DFT (r2SCAN) run on Tb2NdNa3S6 in C2/m finished: effective mass of electrons = 0.55 m₀